Simulation summary

ilmenite CdTiO3 [R-3] by DFT (r2SCAN) => CV,m at 50 K 15.5 J/(mol K), CV,m at 100 K 40.5 J/(mol K), CV,m at 200 K 78.0 J/(mol K), CV,m at 298 K 97.0 J/(mol K), CV,m at 600 K 116.5 J/(mol K), CV,m at 1000 K 121.5 J/(mol K); vs experiment: CdTiO3 (phase not stated): heat capacity = 98.5 J/(mol K) (298 K)
CrCu4Se4 [I-42m] by DFT (r2SCAN) => CV,m at 50 K 80.1 J/(mol K), CV,m at 100 K 155.7 J/(mol K), CV,m at 200 K 202.5 J/(mol K), CV,m at 298 K 214.2 J/(mol K), CV,m at 600 K 221.4 J/(mol K), CV,m at 1000 K 223.2 J/(mol K)
NaLiNb2Se4 [P-3m1] by DFT (r2SCAN) => CV,m at 50 K 39.2 J/(mol K), CV,m at 100 K 110.4 J/(mol K), CV,m at 200 K 168.0 J/(mol K), CV,m at 298 K 184.8 J/(mol K), CV,m at 600 K 196.0 J/(mol K), CV,m at 1000 K 198.4 J/(mol K)
C8H24As6BiN2RbS12 [R-3] by r²SCAN+rVV10 => CV,m at 50 K 221 J/(mol K), CV,m at 100 K 410 J/(mol K), CV,m at 200 K 610 J/(mol K), CV,m at 298 K 713 J/(mol K), CV,m at 600 K 929 J/(mol K), CV,m at 1000 K 1091 J/(mol K)
strontium trisulfide (SrS3) [Aea2] by r²SCAN+rVV10 => CV,m at 50 K 32.8 J/(mol K), CV,m at 100 K 60.0 J/(mol K), CV,m at 200 K 82.0 J/(mol K), CV,m at 298 K 90.4 J/(mol K), CV,m at 600 K 97.2 J/(mol K), CV,m at 1000 K 98.8 J/(mol K)
Mg2Ba3Sb4 [C2/m] by r²SCAN+rVV10 => CV,m at 50 K 113.4 J/(mol K), CV,m at 100 K 175.5 J/(mol K), CV,m at 200 K 208.8 J/(mol K), CV,m at 298 K 216.9 J/(mol K), CV,m at 600 K 222.3 J/(mol K), CV,m at 1000 K 224.1 J/(mol K)
CrAlZnS4 [Imma] by DFT (r2SCAN) => CV,m at 50 K 21.7 J/(mol K), CV,m at 100 K 70.0 J/(mol K), CV,m at 200 K 130.2 J/(mol K), CV,m at 298 K 151.9 J/(mol K), CV,m at 600 K 168.7 J/(mol K), CV,m at 1000 K 172.2 J/(mol K)
CrSbS [P213] by DFT (r2SCAN) => CV,m at 50 K 15.9 J/(mol K), CV,m at 100 K 40.5 J/(mol K), CV,m at 200 K 62.4 J/(mol K), CV,m at 298 K 68.7 J/(mol K), CV,m at 600 K 73.2 J/(mol K), CV,m at 1000 K 74.1 J/(mol K)
Bi2AgF12 [P-1] by r²SCAN+rVV10 => CV,m at 50 K 94 J/(mol K), CV,m at 100 K 184 J/(mol K), CV,m at 200 K 276 J/(mol K), CV,m at 298 K 318 J/(mol K), CV,m at 600 K 357 J/(mol K), CV,m at 1000 K 368 J/(mol K)
InRb3S3 [C2/m] by r²SCAN+rVV10 => CV,m at 50 K 84.7 J/(mol K), CV,m at 100 K 128.8 J/(mol K), CV,m at 200 K 158.2 J/(mol K), CV,m at 298 K 166.6 J/(mol K), CV,m at 600 K 172.2 J/(mol K), CV,m at 1000 K 173.6 J/(mol K)
HfMnSr2Se5 [Cmc2_1] by r²SCAN+rVV10 => CV,m at 50 K 91.8 J/(mol K), CV,m at 100 K 165.6 J/(mol K), CV,m at 200 K 206.1 J/(mol K), CV,m at 298 K 216.0 J/(mol K), CV,m at 600 K 222.3 J/(mol K), CV,m at 1000 K 224.1 J/(mol K)
AlSnSbO6 [P-31c] by DFT (r2SCAN) => CV,m at 50 K 11.7 J/(mol K), CV,m at 100 K 45.9 J/(mol K), CV,m at 200 K 112.5 J/(mol K), CV,m at 298 K 155.7 J/(mol K), CV,m at 600 K 202.5 J/(mol K), CV,m at 1000 K 216.0 J/(mol K)
Cd2Ru2O7 [Fd-3m] by DFT (r2SCAN) => CV,m at 50 K 42 J/(mol K), CV,m at 100 K 99 J/(mol K), CV,m at 200 K 177 J/(mol K), CV,m at 298 K 217 J/(mol K), CV,m at 600 K 256 J/(mol K), CV,m at 1000 K 267 J/(mol K)
Y2SiO4S [Pbcm] by DFT (r2SCAN) => CV,m at 50 K 20.8 J/(mol K), CV,m at 100 K 64.0 J/(mol K), CV,m at 200 K 120.0 J/(mol K), CV,m at 298 K 148.0 J/(mol K), CV,m at 600 K 181.6 J/(mol K), CV,m at 1000 K 192.0 J/(mol K)
C16H12N2O2 [P-1] by r²SCAN+rVV10 => CV,m at 50 K 54 J/(mol K), CV,m at 100 K 106 J/(mol K), CV,m at 200 K 189 J/(mol K), CV,m at 298 K 278 J/(mol K), CV,m at 600 K 490 J/(mol K), CV,m at 1000 K 624 J/(mol K)
Pd2LaAs2 [I4/mmm] by DFT (r2SCAN) => CV,m at 50 K 59.5 J/(mol K), CV,m at 100 K 97.0 J/(mol K), CV,m at 200 K 116.5 J/(mol K), CV,m at 298 K 121.0 J/(mol K), CV,m at 600 K 123.5 J/(mol K), CV,m at 1000 K 124.5 J/(mol K)
GeSi2Se6 [C2/c] by r²SCAN+rVV10 => CV,m at 50 K 78.3 J/(mol K), CV,m at 100 K 133.2 J/(mol K), CV,m at 200 K 184.5 J/(mol K), CV,m at 298 K 203.4 J/(mol K), CV,m at 600 K 218.7 J/(mol K), CV,m at 1000 K 222.3 J/(mol K)
NbNd2KO6 [C2/m] by DFT (r2SCAN) => CV,m at 50 K 37 J/(mol K), CV,m at 100 K 95 J/(mol K), CV,m at 200 K 166 J/(mol K), CV,m at 298 K 201 J/(mol K), CV,m at 600 K 234 J/(mol K), CV,m at 1000 K 244 J/(mol K)
HfMnMgSe4 [Imma] by DFT (r2SCAN) => CV,m at 50 K 64.4 J/(mol K), CV,m at 100 K 121.1 J/(mol K), CV,m at 200 K 156.8 J/(mol K), CV,m at 298 K 165.9 J/(mol K), CV,m at 600 K 172.2 J/(mol K), CV,m at 1000 K 173.6 J/(mol K)
Au3Rb3Sb2 [R-3m] by r²SCAN+rVV10 => CV,m at 50 K 134.4 J/(mol K), CV,m at 100 K 175.2 J/(mol K), CV,m at 200 K 192.8 J/(mol K), CV,m at 298 K 196.0 J/(mol K), CV,m at 600 K 198.4 J/(mol K), CV,m at 1000 K 199.2 J/(mol K)
Cd2GeAs4 [Pnma] by DFT (r2SCAN) => CV,m at 50 K 65.8 J/(mol K), CV,m at 100 K 119.0 J/(mol K), CV,m at 200 K 156.1 J/(mol K), CV,m at 298 K 165.9 J/(mol K), CV,m at 600 K 172.2 J/(mol K), CV,m at 1000 K 173.6 J/(mol K)
BaCoO2 [P3121] by r²SCAN+U => CV,m at 50 K 23.6 J/(mol K), CV,m at 100 K 50.0 J/(mol K), CV,m at 200 K 76.0 J/(mol K), CV,m at 298 K 86.4 J/(mol K), CV,m at 600 K 96.0 J/(mol K), CV,m at 1000 K 98.4 J/(mol K)
AgInTeSe [I212121] by r²SCAN+rVV10 => CV,m at 50 K 49.6 J/(mol K), CV,m at 100 K 78.0 J/(mol K), CV,m at 200 K 93.2 J/(mol K), CV,m at 298 K 96.8 J/(mol K), CV,m at 600 K 99.2 J/(mol K), CV,m at 1000 K 99.6 J/(mol K)
Pt3PdAg2S8 [P2/m] by DFT (r2SCAN) => CV,m at 50 K 83 J/(mol K), CV,m at 100 K 171 J/(mol K), CV,m at 200 K 276 J/(mol K), CV,m at 298 K 312 J/(mol K), CV,m at 600 K 339 J/(mol K), CV,m at 1000 K 346 J/(mol K)
ScLaS3 [Pnma] by DFT (r2SCAN) => CV,m at 50 K 27.0 J/(mol K), CV,m at 100 K 67.5 J/(mol K), CV,m at 200 K 103.5 J/(mol K), CV,m at 298 K 114.5 J/(mol K), CV,m at 600 K 122.0 J/(mol K), CV,m at 1000 K 123.5 J/(mol K)
AlMnY3S7 [P6_3] by DFT (r2SCAN) => CV,m at 50 K 61 J/(mol K), CV,m at 100 K 156 J/(mol K), CV,m at 200 K 242 J/(mol K), CV,m at 298 K 270 J/(mol K), CV,m at 600 K 292 J/(mol K), CV,m at 1000 K 296 J/(mol K)
InLa2O2 [I4/mmm] by DFT (r2SCAN) => CV,m at 50 K 42.0 J/(mol K), CV,m at 100 K 70.5 J/(mol K), CV,m at 200 K 100.5 J/(mol K), CV,m at 298 K 112.0 J/(mol K), CV,m at 600 K 121.0 J/(mol K), CV,m at 1000 K 123.5 J/(mol K)
CsPO2N2H4 [P4_32_12] by DFT (r2SCAN) => CV,m at 50 K 40 J/(mol K), CV,m at 100 K 66 J/(mol K), CV,m at 200 K 99 J/(mol K), CV,m at 298 K 127 J/(mol K), CV,m at 600 K 176 J/(mol K), CV,m at 1000 K 204 J/(mol K)
molybdic oxide (MoO3) [Pc] by DFT (r2SCAN) => CV,m at 50 K 10.4 J/(mol K), CV,m at 100 K 30.0 J/(mol K), CV,m at 200 K 57.2 J/(mol K), CV,m at 298 K 72.0 J/(mol K), CV,m at 600 K 90.0 J/(mol K), CV,m at 1000 K 96.0 J/(mol K); vs experiment: MoO3 (Pnma): heat capacity = 74.98 J/(mol K) (298 K)
Cu9BaSi4 [I4/mcm] by DFT (r2SCAN) => CV,m at 50 K 77 J/(mol K), CV,m at 100 K 199 J/(mol K), CV,m at 200 K 295 J/(mol K), CV,m at 298 K 323 J/(mol K), CV,m at 600 K 343 J/(mol K), CV,m at 1000 K 347 J/(mol K)
AlPtTa [F-43m] by DFT (r2SCAN) => CV,m at 50 K 16.8 J/(mol K), CV,m at 100 K 41.4 J/(mol K), CV,m at 200 K 62.4 J/(mol K), CV,m at 298 K 68.7 J/(mol K), CV,m at 600 K 73.2 J/(mol K), CV,m at 1000 K 74.1 J/(mol K)
Ga4B6O15 [R3] by DFT (r2SCAN) => CV,m at 50 K 32 J/(mol K), CV,m at 100 K 120 J/(mol K), CV,m at 200 K 265 J/(mol K), CV,m at 298 K 362 J/(mol K), CV,m at 600 K 512 J/(mol K), CV,m at 1000 K 575 J/(mol K)